DFT results

Rb3NaS2 (Ibam) by r²SCAN+rVV10 => effective mass of electrons along the crystallographic a axis 0.31 m0, electron effective mass along the b axis 0.34 m0, electron effective mass m_e* along the c direction 0.36 m0
KBaLaF6 (P-6) by DFT-r2SCAN => convex hull distance ΔE_hull 0.0 meV atom⁻¹, cohesion energy 5.43 eV/atom, density 4.85 g/cm³